[WC] monoclinic Ca1 In2 O1 S3 in Cm, no. 8 (remark: doubtful: it includes the strain energy of another functional's geometry): formation energy = -1.24 eV per atom
[DFT (r2SCAN)] cubic Au1 Cu1 Ga1 Ti1 in F-43m, no. 216: mean Bader charge (Ti) = 1.40 e, mean Bader charge (Cu) = 0.01 e, mean Bader charge (Au) = -1.18 e, mean Bader charge (Ga) = -0.23 e
[r²SCAN+rVV10] cubic zinc sulfide (110)/orthorhombic gadolinium scandate (100) stack: work of separation = 1.28 J/m², shortest distance across = 1.97 Å, interface dipole = 1.32 eV
[DFT (r2SCAN)] cubic Al1 Ge1 Mo6 in Pm-3, no. 200: unscreened plasma energy of free electrons = 5.08 eV, lowest plasmon = 22.27 eV, sunlight absorbed by an opaque piece = 38 %, daylight through a 10 nm film = 13 %, mean interband ε2 from 800 to 2500 nm = 44
[r²SCAN + SOC] half-Heusler HfIrBi, electrons (remark: The undoped crystal's own electrons and holes change the coefficient by 10 μV/K or more up to 10¹⁹ per cm³ at 300 K, up to 10¹⁹ at 600 K and up to 10¹⁹ at 900 K, and the second set's often at heavier doping and lower temperature too. Those values hang on the gap, and on giving electrons and holes the same relaxation time. HSE06 gives these bands no gap): Seebeck coefficient at 300 K (doping 1e+18 per cm³) = -47 μV/K, Seebeck coefficient at 300 K (doping 1e+19 per cm³) = -86 μV/K, Seebeck coefficient at 300 K (doping 1e+20 per cm³) = -34 μV/K
[r²SCAN with HSE06 band edges] Bi2SiO5 in Cmc21, F on O's site, site 8b at 0.25 0.49 0.22: transition level above valence band (+1/0) = 3.59 eV, transition level below conduction band (+1/0) = 0.43 eV
[r²SCAN+U] monoclinic Al1 O3 V1 in P21/m, no. 11, 300 K: lattice thermal conductivity (a) = 22 W/(m K), lattice thermal conductivity (b) = 32 W/(m K), lattice thermal conductivity (c) = 22 W/(m K)
[r²SCAN + SOC] monoclinic Ag1 Ga1 S1 Se1 in Cc, no. 9, holes: highest power factor over relaxation time (with a coefficient of at least 100 microvolt per K, 300 K) = 10 ×10¹⁰ W/(m K² s)
[r²SCAN+rVV10] C10H4S4 in C2221: hole mass (along a) = 1.9 m_e, hole mass (along c) = 10 m_e
[HSEsol] alpha-NaFeO2-type SrHfN2, biaxial ε∥ = -2%, (0001) plane: calculated smallest direct gap = 1.693 eV
[DFT (r2SCAN)] monoclinic Cu1 Ga1 S1 Te1 in Cc, no. 9: elastic constant (C44) = 46.0 GPa, elastic constant (C55) = 46.3 GPa, elastic constant (C66) = 22.0 GPa, elastic constant (C15) = -1.6 GPa, elastic constant (C25) = 1.8 GPa, elastic constant (C35) = -0.3 GPa
[r²SCAN+rVV10] Yb2SI2 in R-3m: field gradient Vzz (S) = -1.56 ×10²¹ V/m², field gradient's asymmetry (S) = 0.00, quadrupole coupling size (S) = 2.61 MHz, highest NQR line (S) = 1.31 MHz, field gradient Vzz (I) = 6.18 ×10²¹ V/m², field gradient's asymmetry (I) = 0.00
[HSE06 + SOC] monoclinic Cu2 In2 S3 Se1 in C2, no. 5, holes: Seebeck coefficient at 600 K (doping 1e+18 per cm³) = 680 μV/K, Seebeck coefficient at 600 K (doping 1e+19 per cm³) = 482 μV/K, Seebeck coefficient at 600 K (doping 1e+20 per cm³) = 288 μV/K, Seebeck coefficient at 600 K (doping 1e+21 per cm³) = 120 μV/K
[r²SCAN+rVV10 shifted to the HSE06 gap] triclinic C18H16Cl2N4O2S2 in P-1, no. 2: refractive index at long wavelengths = 1.88, electronic permittivity = 3.53, refractive index at 589 nm = 1.95, birefringence at long wavelengths = 0.452, birefringence at 589 nm = 0.526, Abbe number = 15
[r²SCAN+U] trigonal F6 Fe1 Li1 Mn1 in P321, no. 150: magnetic moment = 0.00 μB per atom
[DFT (r2SCAN)] hexagonal Al1 Zr5 in P-62m, no. 189: colour CIELAB (L*) = 82, colour CIELAB (a*) = 2, colour CIELAB (b*) = 3, colour CIELAB (C*) = 4
[DFT (r2SCAN)] delta-AuSn in P63/mmc, no. 194: shear modulus = 23 GPa, Young's modulus = 64 GPa; vs experiment: Young's modulus 87 GPa (δ, bulk specimen, nanoindentation)
[DFT (r2SCAN)] tetragonal Au1 Ca2 Rh4 Sb3 in P-4m2, no. 115: field gradient Vzz (Ca) = 1.20 ×10²¹ V/m², field gradient's asymmetry (Ca) = 0.32, quadrupole coupling size (Ca) = 1.19 MHz, highest NQR line (Ca) = 0.252 MHz
[r²SCAN and r²SCAN+rVV10] orthorhombic F2 O1 Pt1 in Pca21, no. 29: largest Pockels coefficient = 3.26 pm/V, largest n3r = 54.3 pm/V, largest n3r over the permittivity along the field = 6.68 pm/V
[DFT (r2SCAN)] tetragonal La1 Pt2 Ti2 in I4/mmm, no. 139: states at the Fermi level per eV per atom of its element (La 5d) = 1.12, states at the Fermi level per eV per atom of its element (La 4f) = 0.11, states at the Fermi level per eV per atom of its element (Ti 3d) = 0.83, states at the Fermi level per eV per atom of its element (Pt 5d) = 0.13
[hybrid DFT (HSE06)] B6O in R-3m, B vacancy, site 18h at 0.16 0.84 0.14: transition level above valence band (+1/0) = 0.28 eV, transition level below conduction band (+1/0) = 2.52 eV, transition level above valence band (0/-1) = 1.29 eV, transition level below conduction band (0/-1) = 1.51 eV
[r²SCAN+rVV10 with HSE06 band edges] monoclinic S3 Sb1 Y1 in P21/m, no. 11, Pm incorporated on the Y sublattice (Pm(Y)), under the most favorable growth conditions for the defect: formation energy with Fermi level at valence band top (charge +2) = 0.83 eV, formation energy with Fermi level at valence band top (charge 0) = 0.13 eV
[DFT (r2SCAN)] BaCuSn2 in Cmmm: colour CIELAB (L*) = 74, colour CIELAB (a*) = 2, colour CIELAB (b*) = 0.00, colour CIELAB (C*) = 2
[r²SCAN+rVV10] monoclinic Br8 Na1 Pa1 Tl2 in P2/m, no. 10: energy above hull = 67 meV/atom, cohesive energy = 3.39 eV/atom, density = 4.89 g/cm³, formation energy with spin-orbit coupling = -1.328 eV/atom
[r²SCAN+rVV10] monoclinic Pt1 Te4 V1 in P2/m, no. 10: electrons per atom (filled shells, Te 5p) = 4.2, band centre from the Fermi level (filled shells, Te 5p) = -2.96 eV
[DFT (r2SCAN)] Ca3Au2Zn3 in Cmcm: resistivity times mean free path along worst axis = 40.2 ×10⁻¹⁶ Ω m²
[r²SCAN+rVV10] hexagonal carbon(0001)/hexagonal YCu5(0001) stack: work of separation = 1.03 J/m², shortest distance across = 2.21 Å, contact potential = 0.31 eV
[DFT (PBEsol)] cubic Co8 In3 Mn4 Zn1 in Pm-3m, no. 221, biaxial ε∥ = -0.5%, (110) plane: magnetic moment = 1.02 μB per atom
[r²SCAN+U] CrPO4 in Imma: magnetic moment = 0.00 μB per atom
[DFT (r2SCAN)] G-phase Ti6Ni16Ge7: shear modulus = 91.6 GPa, Young's modulus = 238 GPa, Poisson ratio = 0.30, density = 8.01 g/cm³, hydrostatic bulk modulus = 197 GPa, universal anisotropy index = 0.00
[AM05] ε-TiO, +1.5% equibiaxial strain in (0001), other strain components zero (remark: doubtful: the average over energy may be far from the value at the Fermi level itself, and can even change the other way): density of states within about 0.2 eV of the Fermi level = 0.172 states/eV per atom
[DFT (r2SCAN)] Zr8Co2Pt in C2/m: permittivity at 633 nm (ε1) = 0.12, permittivity at 633 nm (ε2) = 24